DFT results

CuPd2Al (P4/mmm) / HSE06 / cell volume (Z = 1) 54.75 Å³ / volume per atom 13.69 Å³
Ag2Cu3 (C2/m) / PBEsol / volume of the unit cell 135.5 Å³ / number of formula units Z 2
AuScHg (P-62m) / HSE06 / unit cell volume 181.4 Å³ / number of atoms in the cell 9
SnAlZr6 (P4/mmm) / BEEF-vdW / cell volume V 174.1 Å³ / number of atoms in the cell 8